Compound  Space group  Functional  Result
monoclinic Ag₂AuCu₂In₇  P2, No. 3  r²SCAN  cell volume 246.6 Å³; number of formula units Z 1; volume per atom 20.55 Å³
TbPtAs  F-43m  SevenNet-0 (machine-learned potential)  volume of the unit cell 263.5 Å³; number of formula units Z 4